DFT results

compound, theory, migration energy E_m [eV], binding energy of the trap [eV], log₁₀ of the apparent diffusion constant in m²·s⁻¹, log10 of the permeation coefficient in mol/(m·s·√Pa)
H in Rh–2 ppm Pt at 130 °C, VASP (PBEsol), 0.554, 0.0132, -13.24, -14.59